DFT results

Compound; Space group; Method; Result
ZnCd2MgSb4; Pc, No. 7; hybrid DFT (HSE06); "unit cell volume 446.9 Å³; number of formula units Z 2"
Ge11Sn; P3m1; GFN1-xTB (tight binding); cell volume V (Z = 1) 298.9 Å³
CoW2AsP2; C2/m, No. 12; DFT-PBE; "cell volume V 350.9 Å³; number of formula units Z 4"
LiAlH4; I41/a; DFT (r2SCAN); unit cell volume (24 atoms) 214.3 Å³
Al4ZnCo2Mo; I4/mmm, No. 139; DFT (r2SCAN); "unit cell volume 207.7 Å³; number of formula units Z 2; volume per atom 12.98 Å³"
NaCu3F7; C2/c; r2SCAN+U; "volume of the unit cell 521.0 Å³; number of atoms in the cell 44; volume per atom 11.84 Å³"
EuTe; P6_3/mmc, No. 194; r2SCAN+D3; "conventional cell volume (Z = 2) 140.8 Å³; volume per atom 35.20 Å³"
Bi3Cu4In4Sb; P-43m, No. 215; DFT (r2SCAN); unit cell volume (Z = 1) 279.9 Å³
Ba2CeMnO5; Cmc21; r2SCAN+U; "cell volume 597.2 Å³; number of formula units Z 4; volume per atom 16.59 Å³"
InB4P4Sb; Imm2, No. 44; DFT (r2SCAN); cell volume V (Z = 2) 303.5 Å³
KFeC2N2; C2/m, No. 12; DFT (r2SCAN); "cell volume (12 atoms) 193.8 Å³; volume per atom 16.15 Å³"
Ta2Mn2O7; C2/m, No. 12; r2SCAN+U; "unit cell volume 315.0 Å³; number of formula units Z 2"
ordered GaAl2O5; Pnnm, No. 58; DFT (r2SCAN); "unit cell volume 384.3 Å³; number of atoms in the cell 32"
Ti2GeO6; Cc, No. 9; DFT (r2SCAN); "volume of the unit cell 479.9 Å³; number of formula units Z 4"
SO3; P2_1/c, No. 14; r2SCAN+rVV10; conventional cell volume (16 atoms) 203.2 Å³
Nb4Mo3Ni; Pmmm; DFT-PBEsol; "unit cell volume (8 atoms) 126.4 Å³; volume per atom 15.81 Å³"
NiTiCl6; R3; DFT (LDA); "cell volume V (hexagonal axes) 480.9 Å³; number of atoms in the cell 24; volume per atom 20.04 Å³"
LiOs2Be7Si2; R3m; DFT (r2SCAN); "unit cell volume (hexagonal axes, 36 atoms) 342.4 Å³; volume per atom 9.510 Å³"
In8P4As3Sb; P3m1, No. 156; GFN1-xTB (tight binding); "unit cell volume 447.1 Å³; number of formula units Z 1; volume per atom 27.94 Å³"
ordered Ba0.5Sr0.5Mg2Ti2O7; Cm, No. 8; DFT (r2SCAN); "unit cell volume 551.2 Å³; number of atoms in the cell 48"
WTa3; P4/mmm, No. 123; DFT-PBEsol; "conventional cell volume (4 atoms) 68.28 Å³; volume per atom 17.07 Å³"
α-quartz SiO2; P3221; CHGNet 0.3.0 (machine-learned potential); "cell volume V 123.9 Å³; number of formula units Z 3"
Ga2AgPd; C2/m, No. 12; DFT (r2SCAN); cell volume (Z = 40) 2637 Å³
Cr2V; C2/m, No. 12; r2SCAN+rVV10; "cell volume V 141.3 Å³; number of formula units Z 4"
CsI2; C2/m, No. 12; DFT (r2SCAN); "volume of the conventional unit cell 668.8 Å³; number of formula units Z 4"
GaIn2AgSc4; R-3m, No. 166; DFT (r2SCAN); "volume of the conventional unit cell (hexagonal axes) 502.8 Å³; number of formula units Z 3"
Mo2ZrN3; R32, No. 155; DFT (r2SCAN); "volume of the conventional unit cell (hexagonal axes, 36 atoms) 381.5 Å³; volume per atom 10.60 Å³"
Sc3Rb3TeSe5; Cm, No. 8; DFT (r2SCAN); "unit cell volume 688.8 Å³; number of formula units Z 2"
FeBi3O7; P2_1, No. 4; r2SCAN+U; "conventional cell volume 306.7 Å³; number of atoms in the cell 22"
SnBaAs; P2_1/m, No. 11; SevenNet-0 (machine-learned potential); "cell volume 194.6 Å³; number of atoms in the cell 6"
Sc3Y5P8; R-3m, No. 166; DFT-PBEsol; "unit cell volume (hexagonal axes) 985.9 Å³; number of formula units Z 3"
Heusler MnCo2Si; Fm-3m; DFT (r2SCAN); "volume of the unit cell (Z = 4) 174.2 Å³; volume per atom 10.89 Å³"